First-principles data

| crystal | symmetry | case | functional | remark | result |
|---|---|---|---|---|---|
| cubic Pd2NiAl | Fm-3m, cubic | - | r2SCAN | - | Im ε_inter at ħω = 3 eV 12; Im ε_inter at ħω = 5 eV 5.7 |
| hexagonal Mg4NiCu | P6_222, hexagonal | - | r2SCAN | - | elastic stiffness constant C11 123 GPa; elastic stiffness constant C12 40.6 GPa; elastic stiffness constant C13 33.5 GPa; elastic stiffness constant C33 135 GPa; elastic stiffness constant C44 21.3 GPa |
| Bi4V2O11 | Cm | holes | r²SCAN + SOC | - | thermopower at 300 K for a doping level of 1e+18 cm⁻³ 664 μV/K; thermopower at 300 K for a doping level of 1e+19 cm⁻³ 466 μV/K; thermopower at 300 K for a doping level of 1e+20 cm⁻³ 271 μV/K; thermopower at 300 K for a doping level of 1e+21 cm⁻³ 106 μV/K |
| orthorhombic BaAg4Si2 | Cmmm, orthorhombic | - | r2SCAN | - | elastic stiffness constant C44 47.6 GPa; elastic stiffness constant C55 25.2 GPa; elastic stiffness constant C66 38.7 GPa |
| orthorhombic HfNiP (010) surface | Pnma, orthorhombic | film 3.7 angstroms in thickness | PBEsol | - | work function 4.33 eV |
| LiScI4 | C2/m | sheet, 2 layers | r²SCAN+D3(BJ) | doubtful | m_h* (harmonic average over directions) 0.706 m₀ |
| Rb2Zn(SeO3)2 | R-3m | - | r2SCAN | - | number of electrons in occupied 4p states per Rb atom 6.0; VBM-referenced center of mass of the occupied Rb 4p partial DOS -8.94 eV; number of electrons in occupied 3d states per Zn atom 10; VBM-referenced center of mass of the occupied Zn 3d partial DOS -3.98 eV; number of electrons in occupied 4p states per Se atom 2.2; VBM-referenced center of mass of the occupied Se 4p partial DOS -4.43 eV |
| MoSSe on In2Se3-oct | - | - | HSE06 with r²SCAN's spin-orbit shift | - | calculated band gap E_g of In2Se3-oct 1.50 eV; calculated band gap E_g of MoSSe 1.94 eV |
| orthorhombic Ca2BiO2(AsO4) | Cmc2_1, orthorhombic | O vacancy (V_{O}), 8b position, fractional coordinates 0.15, 0.5, 0.75, optimal growth conditions for forming the defect | r²SCAN with HSE06 band edges | further charges may be stable | ΔH_f (E_F = E_VBM + E_g/2) 1.89 eV |
| tetragonal SrGa2Al2 (112) surface | I4/mmm, tetragonal | - | r2SCAN | - | work function 3.77 eV |
| Sc2TiO5 | Cmc21 | - | the Bethe-Salpeter equation (on r²SCAN's bands) | - | BSE binding energy of the lowest singlet exciton 0.963 eV; splitting between the lowest singlet and the lowest bright exciton 3 meV; energy spacing from the lowest singlet exciton (S_1) to the first nondark one 3 meV; total oscillator strength per unit volume of the lowest-energy bright exciton 0.26 per nm³; oscillator strength f of the lowest-energy bright exciton, maximized over light polarization 0.8 per nm³; singlet–triplet energy gap ΔE_ST 204.3 meV |
| monoclinic IGZO | P2/m, monoclinic | Zn–vacancy defect pair (Zn_{Ga}–V_{Ga}), ordered alloy structure | HSE06 | the host may rearrange around Zn_Ga–v_Ga(0); the host may rearrange around Zn_Ga–v_Ga(-1) | (0/−1) defect level above the top of the valence band 1.58 eV; (0/−1) defect level below the bottom of the conduction band 1.40 eV |